Calculations on Cs2HgSe2 [C2/m] with GGA-PBEsol yield a volume of the conventional unit cell of 421.8 Å³ and a number of formula units Z of 2.